Compound, Space group, Functional, Remark, Highest-frequency Γ mode without LO–TO splitting [cm-1]
Sb2SeY3, "P-3m1, no. 164", DFT-PBEsol, without LO-TO splitting, 188